{"compound": "orthorhombic dicalcium stannide", "system": "lanthanum dopant on a calcium site, site 4c at 0.02 0.25 0.18, in the growth that favours it most", "method": "r²SCAN with HSE06 band edges", "remark": "further charges may be stable", "defect formation energy E^f for a mid-gap Fermi level [eV]": 0.13}
{"compound": "Y4CoRhPd", "space_group": "P2/m, no. 10", "method": "SevenNet-l3i5 (machine-learned potential)", "frequency of the lowest Γ-point optical mode (negative values denote imaginary frequencies) [cm^-1]": 48.59}
{"compound": "CdZn5SeTe5", "space_group": "Cm", "system": "neutral Se interstitial, 36-atom cell, from the pure elements", "method": "PBEsol", "E_form [eV]": 1.00}
{"compound": "La2Rh2AsPO2", "space_group": "P4mm, no. 99", "method": "r2SCAN", "Im ε_inter at ħω = 3 eV": 10, "Im ε_inter at ħω = 5 eV": 5.8}
{"compound": "Nb2Co3Si", "space_group": "P63/mmc", "method": "r2SCAN", "principal EFG component Vzz at the Nb site [×10²¹ V/m²]": 0.31, "Nb-site field-gradient asymmetry parameter": 0.14, "size of the Nb NMR quadrupolar coupling CQ [MHz]": 2.42, "maximum niobium nuclear quadrupole resonance (NQR) frequency [MHz]": 0.402, "principal EFG component Vzz at the Co site [×10²¹ V/m²]": 1.57, "Co-site field-gradient asymmetry parameter": 0.82}
{"compound": "P63/mmc Hf (0001)/F-43m ZnS (110)", "method": "r²SCAN+rVV10", "remark": "this method failed a lab check: work of separation", "ideal work of separation (W_sep) [J m⁻²]": 2.38}
{"compound": "BaPdAl3", "space_group": "I4mm, no. 107", "method": "r2SCAN", "abs. cross section per particle volume (small sphere in water, 400–700 nm) [μm²/μm³]": 22, "abs. cross section per particle volume (small sphere in water, 700–1350 nm) [μm²/μm³]": 4.4}
{"compound": "AlP", "space_group": "P42/mnm", "method": "r2SCAN", "remark": "doubtful", "Grüneisen parameter at 300 K": 0.419}
{"compound": "CsNaTlBr3", "space_group": "P21/m, no. 11", "method": "r²SCAN+rVV10", "distance to the convex hull [meV per atom]": 60, "E_coh [eV per atom]": 3.00, "ρ [g/cm3]": 4.72, "ΔEf with SOC [eV per atom]": -1.515}
{"compound": "ZnInGa", "system": "(001) thin film, about 12 Å thick (on the ordered crystal's own axes)", "method": "PBEsol", "remark": "doubtful", "mean density of states in a window of roughly ±0.2 eV centred on EF [states/eV per atom]": 0.368}
{"compound": "Sc6Rh2Sn", "space_group": "Immm", "method": "r2SCAN", "Sn 5p orbital occupancy per atom": 3.4, "occupied Sn 5p band center relative to the Fermi level [eV]": -2.68}
{"compound": "ordered Si0.5Ge0.5", "space_group": "Amm2, no. 38", "method": "HSE06", "frequency of the lowest Γ-point optical mode (negative values denote imaginary frequencies) [cm^-1]": 76.43}
{"compound": "ZrMo2O8", "space_group": "C2/m", "system": "Co on Zr's site", "method": "r²SCAN+rVV10 with HSE06 band edges", "remark": "further charges may be stable", "no. of unpaired electrons for defect charge +2": 1, "no. of unpaired electrons for defect charge 0": 1, "no. of unpaired electrons for defect charge -1": 4, "no. of unpaired electrons for defect charge -2": 3}
{"compound": "ScAsO3", "space_group": "R3m, no. 160", "method": "r2SCAN", "remark": "signs depend on the cell's orientation", "piezoelectric coefficient d15 [pC/N]": -26.1, "piezoelectric coefficient d22 [pC/N]": 4.5, "piezoelectric coefficient d31 [pC/N]": -1.3, "piezoelectric coefficient d33 [pC/N]": -1.8}
{"compound": "Ca2CeWO6", "space_group": "R-3, no. 148", "method": "r²SCAN+U", "CBM effective mass [m_e]": 2.20}
{"compound": "Sr2MgCu4Sn3", "space_group": "P-4m2, no. 115", "method": "r2SCAN", "spectral extent of optical hyperbolicity [eV]": 0.00, "interband ε2 averaged over 800–2500 nm": 27}